Simulation summary

Compound & Symmetry & Case & Theory & Result \\
\hline
CuAlSeS & I2₁2₁2₁ & temperature: 600, carriers: holes, doping: 19 & AMSET, without screening, in r2SCAN with spin-orbit coupling & AMSET hole drift mobility at T = 600 K 6 cm²/(V s); Seebeck coefficient calculated with AMSET at 600 K and a hole concentration of 10¹⁹ cm⁻³ 523 μV K⁻¹; maximum p-type power factor at 600 K from AMSET 13.2 μW/(cm K²) \\
K₂Te₃ (potassium tritelluride) & Pnma & - & AMSET without the carriers' screening of phonons (r2SCAN's bands fitted to HSE06's, with spin-orbit coupling) & AMSET hole drift mobility at T = 600 K 3 cm²/(V s); maximum p-type power factor at 600 K from AMSET 4.5 μW/(cm K²); Seebeck coefficient calculated with AMSET at 600 K and a hole concentration of 10¹⁹ cm⁻³ 497 μV K⁻¹; peak p-type ZT at 600 K with an assumed lattice thermal conductivity 0.24; μ_h (AMSET, 600 K, second-best axis) 3 cm²/(V s); 1/τ_POP (holes, pure crystal, 600 K) 383.3 per ps \\